Simulation summary

According to r2SCAN+D3(BJ), Zn$_{4}$SnGeO$_{8}$ in C2/m has a mean atomic volume of 11.0 A^3/atom. According to r²SCAN, CsLuTe$_{3}$O$_{8}$ in R-3 has a principal component of the electric field gradient at the cesium site of -8.97 ×10²¹ V/m², a Cs quadrupolar asymmetry parameter η$_{Q}$ of 0.00, an abs(C$_{Q}$) for Cs of 0.744 MHz, a highest nuclear quadrupole resonance frequency of cesium of 0.159 MHz, a principal component of the electric field gradient at the tellurium site of -50.3 ×10²¹ V/m² and a Te quadrupolar asymmetry parameter η$_{Q}$ of 0.66.